Simulation summary

r2SCAN + spin-orbit coupling predicts that p-type conduction in ordered ZnTe₀.₅S₀.₅ (space group Cm) has a highest power factor over relaxation time (300 K) of 11 ×10¹⁰ W/(m K² s), a highest power factor over relaxation time (600 K) of 26 ×10¹⁰ W/(m K² s) and a highest power factor over relaxation time (900 K) of 36 ×10¹⁰ W/(m K² s). DFT-HSE06 predicts that LuAg3Cl6 (space group R-3) has a computed least direct gap of 4.50 eV and a computed band gap with spin-orbit coupling of 4.30 eV. DFT-r2SCAN gives Sc substituting for Ti (ScTi) in TiTaCr₄ (space group F-43m) (substitution level 1/4) a density of states within about 0.4 eV of the Fermi level of 0.588 states/eV per atom. DFT-r2SCAN gives BiScO₃ (space group Pnma) a bulk over shear modulus of 1.60, a longitudinal sound speed of 4.98 km/s, a transverse sound speed of 2.91 km/s, a mean sound speed of 3.22 km/s, a Debye temperature of 401 K and a minimum lattice thermal conductivity of 1.0 W/(m K). r2SCAN+rVV10 gives amorphous Si66Ca21Y13 oxynitride with 29% N (remark: a learned potential made the glass) a Cahill-Pohl minimum thermal conductivity at 300 K of 1.2 W/(m K), a Cahill-Pohl minimum thermal conductivity at high temperature of 1.4 W/(m K), a longitudinal speed of sound of 6.51 km/s and a transverse speed of sound of 3.60 km/s. r2SCAN+rVV10 gives Zn₃₅.₆In₆Si₄.₆O₅₃.₈ glass (remark: a learned potential made the glass) a density of 5.32 g/cm³. DFT-r2SCAN gives S migration by the interstitial mechanism in SiC (space group F-43m) (3C, charge +2) a migration barrier (in all three dimensions) of 2.47 eV. DFT-r2SCAN gives Ti₂MnFe (space group Fm-3m) a mean Bader charge (Ti) of 1.11 e, a mean Bader charge (Mn) of -0.98 e and a mean Bader charge (Fe) of -1.24 e. DFT-r2SCAN predicts that Cu₂InF₈ (space group C2/m) has an elastic constant (C46) of 7.4 GPa. r2SCAN with HSE06 band edges predicts that a Si vacancy defect (VSi) in Ho₂Si₄CN₆ (space group P2₁/c) (lattice site 4e (0.18, 0.23, 0.66), growth environment where the defect forms most readily) (remark: further charges may be stable) has a formation energy with Fermi level at valence band top (charge -3) of 13.91 eV and a formation energy with Fermi level at valence band top (charge -4) of 16.43 eV. r2SCAN+U shifted to the HSE06 gap predicts that Cr₂PaNpO₈ (space group C2) has an onset of direct absorption at 1 per μm of 3.15 eV, a computed onset above band gap of 0.23 eV, an onset of direct absorption at 10 per μm of 3.77 eV, a direct absorption at 589 nm of 0.00 per μm and an efficiency of an ideal solar cell 0.5 μm thick by direct absorption of 2.9 %. DFT-r2SCAN gives Na₄MgSi₂Se₆ (space group C2) (remark: signs depend on the cell's orientation) a second-harmonic coefficient (d22) of -3.03 pm/V, a second-harmonic coefficient (d23) of 1.54 pm/V, a second-harmonic coefficient (d16) of 0.13 pm/V and a second-harmonic coefficient (d14) of 0.10 pm/V. r2SCAN+rVV10 with HSE06 band edges gives AgCuAl₂Te₄ (space group I-4) (remark: only lower bounds) a p type limit above valence band of -0.20 eV and a n type limit below conduction band of 1.29 eV. PET-OMat-S (machine-learned potential) gives Zr₈MnNi (space group C2/m) (-0.75% uniaxial strain parallel to [010]) an energy relative to the unstrained cell of 0.378 meV/atom and a uniaxial stress, positive in tension of -0.786 GPa. DFT (LDA) gives PtPdAuBi (space group F-43m) (remark: doubtful) a density of states within about 0.4 eV of the Fermi level of 0.416 states/eV per atom. DFT-r2SCAN predicts that Hf₃Al₄C₆ (space group R-3m) has a bulk modulus of 205 GPa. r2SCAN+U+rVV10 predicts that MnGa2I6Cl2 (space group C2/m) has a distance to the next valence band of its spin of 0.02 eV. r2SCAN+U predicts that NiFe4W3O16 (space group C2) has a volume of 10.8 Å³/atom. DFT-r2SCAN predicts that MgCdZn₅O₇ (space group R3m) has a lowest optical phonon at the zone centre (negative if imaginary) of 30.72 cm⁻¹. HSE06 + spin-orbit coupling gives BiScSe₃ (space group P2₁/m) a undoped Seebeck coefficient (600 K) of 18 μV/K and a undoped Seebeck coefficient (900 K) of 27 μV/K. DFT-r2SCAN predicts that the (001) surface of CeAu4Si2 (space group Cmmm) (ending in half a plane of CeAu2 over Au2Si2) has a work function of 4.22 eV. DFT-r2SCAN gives IrGe₄ (space group P3₁21) (at 600 kelvin) a median free path (heat carriers) of 38 nm, a median speed (heat carriers) of 2.5 km/s and a median lifetime (heat carriers) of 11 ps. DFT-r2SCAN gives Y₂Pt₄In₃Ge (space group P-4m2) a shear modulus of 31.9 GPa, a Young's modulus of 87.8 GPa, a Poisson ratio of 0.38, a density of 11 g/cm³, a hydrostatic bulk modulus of 119 GPa and a universal anisotropy index of 0.56. DFT-r2SCAN gives YNi₂Sn (space group Fm-3m) a states at Fermi level with spin-orbit coupling of 0.71 per eV per atom. DFT-r2SCAN predicts that Sc2Mg2IrIn6 (space group P4/mmm) has a states at the Fermi level per eV per atom of its element (Sc 3d) of 0.73, a states at the Fermi level per eV per atom of its element (Ir 5d) of 0.34, a states at the Fermi level per eV per atom of its element (In 5s) of 0.040 and a states at the Fermi level per eV per atom of its element (In 5p) of 0.22. DFT-PBEsol predicts that Ti₂CrCoPt₂Al₂ (space group Pmmm) (+0.75% uniaxial strain parallel to [100]) has a longest distance from Al to its first shell of neighbours of 3.090 Å and a mean transverse strain of -0.259 %. r2SCAN + spin-orbit coupling predicts that Li₂BaSi (space group Pmmn) (remark: The undoped crystal's own electrons and holes change the coefficient by 10 μV/K or more up to 10²⁰ per cm³ at 300 K, up to 10²⁰ at 600 K and up to 10²⁰ at 900 K, and the second set's often at heavier doping and lower temperature too. Those values hang on the overlap, and on giving electrons and holes the same relaxation time. r2SCAN can close a real gap. HSE06 gives these bands no gap) has a undoped Seebeck coefficient (c, 300 K) of -78 μV/K, a undoped Seebeck coefficient (c, 600 K) of -118 μV/K and a undoped Seebeck coefficient (c, 900 K) of -136 μV/K. DFT-r2SCAN gives MnNi2 (space group I41/amd) a volume of 11.5 Å³/atom. evGW0@r2SCAN gives alpha-CdP₂ a computed band gap of 2.20 eV. When CdP2 (phase not stated) is measured, the band gap is 2.02 eV. r2SCAN+U gives Ga₃TiO₆ (space group Cm) a formation energy of -2.35 eV/atom. r2SCAN + spin-orbit coupling gives rutile PtO₂ (space group P4₂/mnm) (remark: The undoped crystal's own electrons and holes change the coefficient by 10 μV/K or more up to 10²¹ per cm³ at 300 K, up to 10²¹ at 600 K and up to 10²¹ at 900 K, and the second set's often at heavier doping and lower temperature too. Those values, of which some even have their sign reversed, hang on the overlap, and on giving electrons and holes the same relaxation time. r2SCAN can close a real gap. HSE06 gives these bands a gap of 0.74 eV) a undoped Seebeck coefficient (300 K) of -30 μV/K, a undoped Seebeck coefficient (600 K) of -45 μV/K and a undoped Seebeck coefficient (900 K) of -56 μV/K. DFT-r2SCAN gives Nb₃Mn₃N (space group I4₁md) a log moment slope with log volume of 1.54 and a hydrostatic bulk modulus of 156 GPa.